DFT results

When HfTa2Ga2 (P4/mbm) is calculated with r²SCAN, the ρλ product along the least favorable axis is 22.9 ×10⁻¹⁶ Ω m². We ran r²SCAN on Ti5Mn4 (R-3) and found that its shear elastic modulus is 50 GPa and its elastic modulus (E) is 121 GPa. When CrCo5Al4 (P4/mmm) is calculated with r²SCAN, the N(EF) is 0.37 per eV per atom. When Y2PtAl3 (R-3m) is calculated with BEEF-vdW, the heat of formation is -0.8 eV atom⁻¹. We ran r²SCAN on Ta6Fe5Rh (Immm) and found that its tantalum 5d density of states at the Fermi energy per eV per tantalum atom is 0.67, its iron 3d density of states at the Fermi energy per eV per iron atom is 0.48 and its rhodium 4d density of states at the Fermi energy per eV per rhodium atom is 0.33. When SrLa2AlO (P4/mmm) is calculated with r2SCAN+rVV10, the average QTAIM atomic volume of Sr is 19.7 Å^3, the average QTAIM atomic volume of La is 26.5 Å^3, the average QTAIM atomic volume of Al is 42.8 Å^3 and the average QTAIM atomic volume of O is 13.2 Å^3. We ran r2SCAN+DMFT at 600 K with a fixed double counting on Mo2MnB2 (P4/mbm) and found that its proportion of states on the magnetic ions at the poorer edge of the DMFT band gap, defined as 0 if the gap is absent or set by a broad band is 0.00 % and its site-averaged persistent magnetic moment μ_Mn in DMFT is 1.84 μ_B. We ran r²SCAN on YSc3S4 (Cmmm) (remark: metallic, and in good metals electrons carry most of the heat) and found that its B/G is 1.85, its vl is 6.75 km s⁻¹, its S-wave velocity VS is 3.78 km s⁻¹, its mean sound velocity vm is 4.21 km s⁻¹, its Debye temperature is 473 K and its κ_min is 1.1 W/m·K. When the Zr2Sn(1 0 0) surface (P4/nmm) (film thickness 4.1 Å) is calculated with HSE06 (remark: doubtful: it includes the strain energy of another functional's geometry), the surface formation energy is 1.7 J/m2. When Cu2SnGeAs4 (I-4) is calculated with r²SCAN, the R at λ = 450 nm is 33 %, the R at λ = 550 nm is 30 %, the R at λ = 633 nm is 30 % and the R at λ = 650 nm is 31 %. When K3MgCl5 (I4/mcm) is calculated with r2SCAN+rVV10, the energy separation between the two highest valence bands is 0.06 eV. When the LaAgZn2(1 1 0) surface (Fm-3m) (film thickness 9.7 Å) is calculated with HISS, the near-Fermi-level density of states (DOS, window half-width ≈ 0.2 eV) is 0.634 states/eV per atom. We ran r²SCAN on SrAlGe (P-6m2) and found that its crystal density is 4.08 g/cc, its E_compound − E_competing phases is -2 meV per atom, its E_coh is 3.65 eV atom⁻¹ and its density of states at the Fermi energy is 0.39 per eV per atom. When the (01-15) surface of Zr2Ru3Sb2 (R3m) (ending in Zr over Ru and Sb, from the bulk band edges) is calculated with r²SCAN, the surface ionisation energy is 3.3 eV. We ran r²SCAN on LaP5O14 (P2_1/c) and found that its energy above the ground-state hull is 0.0 meV per atom, its E_coh is 5.58 eV atom⁻¹ and its crystal density is 3.23 g/cc. When ordered Ti0.25Zr0.75 (Pm-3m) is calculated with HSE06 (remark: doubtful: it includes the strain energy of another functional's geometry), the heat of formation is 0.2 eV atom⁻¹. When Cr2MnFeAl2 (P4mm) is calculated with r²SCAN, the bulk modulus K is 98 GPa. We ran AM05 on AlB4N4P (R3m) and found that its near-Fermi-level density of states (DOS, window half-width ≈ 0.2 eV) is 0.037 states/eV per atom. When Ti2CO (P4/mmm) is calculated with r²SCAN, the bulk modulus K is 255 GPa. When TiSnPtS6 (P3m1) (applied [1-100]–[11-20] shear of +3.6%) is calculated with rVV10 (remark: doubtful: the cells may differ in a second way, such as a distortion that only some of them made, so their differences needn't come from the stated change), the ΔE vs. the undeformed cell is 4.050 meV per atom. When TaW4 (I4/mmm) is calculated with PET-OMAD-S (machine-learned potential), the lowest zone-center optical phonon frequency (negative if imaginary) is 102.2 cm-1. When PaTiI6 (P-31m) is calculated with r2SCAN+U+rVV10, the 1D u_rms(Pa) at 0 K is 0.037 angstrom, the 1D u_rms(Ti) at 0 K is 0.053 angstrom and the 1D u_rms(I) at 0 K is 0.049 angstrom. We ran r²SCAN on the ZrTa2C3(0 0 1) surface (I4/mmm) (film thickness 13.5 Å) and found that its surface formation energy is 1.7 J/m2. We ran r2SCAN+U on BaCaCrF7 (P21/c) and found that its energy above the ground-state hull is 32 meV per atom and its crystal density is 4.25 g/cc.